Calculated properties

compound & space group & theory & remark & result \\
\hline
AgSbS2 & P2/c & PBEsol & - & cell volume (16 atoms) 332.6 Å³ \\
rhombohedral NiCoGeSi3 & R3m & r2SCAN & - & cell volume (hexagonal axes) 236.6 Å³; number of formula units Z 3; volume per atom 13.14 Å³ \\
tetragonal Sr2NiH4 (strontium nickel hydride) & I4/mmm & r2SCAN & - & cell volume (14 atoms) 201.1 Å³ \\
Ag2HgGeSe2Te2 & Ama2 & PBEsol & doubtful: it relaxed to a cell whose proportions differ from the given one's by over 8% & cell volume (Z = 4) 921.3 Å³ \\
Ni2In2SnSb & P-4m2 & HISS & - & cell volume (6 atoms) 116.8 Å³ \\
tetragonal W3NbSi8 (tungsten niobium silicide) & P4/mmm & r2SCAN+SOC & - & cell volume 164.2 Å³; number of atoms in the cell 12 \\
trigonal K3Cu2NiBr9 (potassium copper nickel bromide) & P-3m1 & r2SCAN+U+rVV10 & - & cell volume 394.3 Å³; number of atoms in the cell 15; volume per atom 26.29 Å³ \\
rhombohedral LaCeNi2O6 (lanthanum cerium nickel oxide) & R32 & r2SCAN & - & cell volume (hexagonal axes, Z = 3) 331.6 Å³ \\